First-principles data

monoclinic HfO2 (space group P21/c, monoclinic), pair made of Hf-site Sr and Hf-site Sn | HSE06 (remark: the host may rearrange around Sn_Hf–Sr_Hf(0)) | (0/2−) transition level above the valence band 1.32 eV | (0/2−) transition level below the conduction band 4.37 eV
β-Si3N4 (space group P63/m), P on Si's site next to a vacancy of Si | r2SCAN (remark: the host may rearrange around P_Si–v_Si(-1); the host may rearrange around P_Si–v_Si(-2); P_Si–v_Si can rearrange into a lower defect) | (1−/2−) double acceptor level above the valence band 1.82 eV
Tb3Cu3Sb4 (space group I-43d), interstitial Cu | DD-RSH-CAM (remark: 4f levels left out) | (1+/0) donor level above the valence band 0.36 eV | donor ionization energy (1+/0) 0.00 eV
ordered CdTe0.25Se0.75 (space group Pmm2, orthorhombic), Cd-site Tb, crystallographic site 1b, atomic coordinates (0, 0.5, 0.04) | r2SCAN+rVV10 with HSE06 band edges (remark: 4f levels left out) | (1+/0) donor level above the valence band 1.27 eV | donor ionization energy (1+/0) 0.01 eV
AgCd2InSe4 (space group I-42m), Cd on Ag's site | r2SCAN+rVV10 with HSE06 band edges | (1+/0) donor level above the valence band 1.18 eV | donor ionization energy (1+/0) 0.01 eV
A-type La2O3, pair made of La-site Zr and La-site Ge | HSE06 (remark: Ge_La–Zr_La(0) has rearranged away from the named sites; the host may rearrange around Ge_La–Zr_La(0)) | (2+/0) transition level above the valence band 3.28 eV | (2+/0) transition level below the conduction band 2.03 eV | (0/2−) transition level above the valence band 4.35 eV | (0/2−) transition level below the conduction band 0.95 eV
HfZrO4 (space group Pc), W on Hf's site next to Y on Zr's site, an ordered alloy | HSE06 (remark: some electrons of W_Hf–Y_Zr(-4) may be the host's own) | (3−/4−) transition level above the valence band 5.18 eV | (3−/4−) transition level below the conduction band 0.41 eV
Ag2GaAlO4 (space group P-3m1, trigonal), Ga-site Si | HSE06 | (1+/0) donor level above the valence band 2.37 eV | donor ionization energy (1+/0) 0.06 eV
tetragonal GeO2, Ge vacancy | HSE06 (remark: v_Ge(0) can rearrange into a lower defect; the host may rearrange around v_Ge(0); the host may rearrange around v_Ge(-1); v_Ge can rearrange into a lower defect) | acceptor ionization energy (0/1−) 1.70 eV | (0/1−) acceptor level below the conduction band 2.04 eV
Rb2Hg3S4 (space group Ibam, orthorhombic), Hg interstitial | HSE06 (remark: further charges may be stable) | (2+/0) transition level above the valence band 1.67 eV | (2+/0) transition level below the conduction band 1.06 eV
Ca3B2N4 (space group Pnnm, orthorhombic), N-site C, on the 4g position, fractional coordinates 0.08, 0.75, 0 | HSE06 | (1+/0) donor level above the valence band 0.53 eV | donor ionization energy (1+/0) 3.04 eV | acceptor ionization energy (0/1−) 1.35 eV | (0/1−) acceptor level below the conduction band 2.22 eV
Ba2MgSi2O7 (space group P-421m, tetragonal), Si on the Mg site | r2SCAN with HSE06 band edges (remark: further charges may be stable) | (2+/0) transition level above the valence band 4.71 eV | (2+/0) transition level below the conduction band 1.56 eV